First-principles data

Crystal	Case	Method	Mean of the two principal surface stresses (tension positive) [N/m]
frohbergite (FeTe₂)	(101) surface, Te-terminated, with Fe beneath	r²SCAN	0.2